We ran r²SCAN on FeBaAs₂ (Imm2) and found that its unit cell volume is 392.3 Å³ and its number of formula units Z is 4.

We ran PBEsol on Ga₂InN₂Sb (Cm) and found that its unit cell volume is 454.3 Å³ and its number of formula units Z is 4.

When AlTiBi₂O₆ (Amm2) is calculated with PBEsol, the unit cell volume (20 atoms) is 236.7 Å³ and the volume per atom is 11.84 Å³.

When Pb2MgGeS4 (Pmm2) is calculated with r²SCAN, the unit cell volume is 183.0 Å³ and the number of formula units Z is 1.